Simulation summary

Ag5PdF8 [I-4] | r2SCAN | net magnetization: 0.062 T